When Sr₇In₃N₂ (space group Cmmm, No. 65) (wavelength: 555, thickness: 200) is calculated with PBEsol, from the optical spectrum, the Drude plasma frequency is 2.43 eV.